Y2Pt6Al (C2/m), -0.75% biaxial strain in the (001) plane
functional: r²SCAN
length of lattice vector a: 9.528 Å
cell length b: 5.538 Å
lattice parameter c: 6.285 Å
volumetric mass density: 14.20 g/cc
⟨dNN⟩: 2.584 Å
distance from yttrium to the closest atom in its first coordination shell: 2.948 Å

tetragonal PtPdSrGe2 (I-4m2, tetragonal)
functional: r²SCAN
Sr 4d projected DOS at the Fermi level (states/eV per Sr atom): 0.45
Pd 4d projected DOS at the Fermi level (states/eV per Pd atom): 0.37
Pt 5d projected DOS at the Fermi level (states/eV per Pt atom): 0.47
Ge 4s projected DOS at the Fermi level (states/eV per Ge atom): 0.056
Ge 4p projected DOS at the Fermi level (states/eV per Ge atom): 0.49

monoclinic Ca5SeS4 (C2/m, monoclinic), calculated at 300 K
functional: r²SCAN
intragrain lattice thermal conductivity along a for a grain size of 100 nm: 5.9 W m⁻¹ K⁻¹
single-grain lattice thermal conductivity κl (b axis, 100 nm grain): 7.7 W m⁻¹ K⁻¹
lattice thermal conductivity along the c axis within a single 100 nm grain: 5.6 W m⁻¹ K⁻¹

orthorhombic BiLa3Te6 (Cmc21, orthorhombic)
functional: r2SCAN+rVV10 shifted to the HSE06 gap
refractive index along the a axis at 589 nm: 3.82
refractive index at 589 nm for light polarized along b: 3.53
c-axis refractive index at 589 nm: 4.03